{"compound": "Li3MnCl6", "space_group": "P21/c", "method": "r2SCAN+U", "calculated band-gap energy [eV]": 1.1}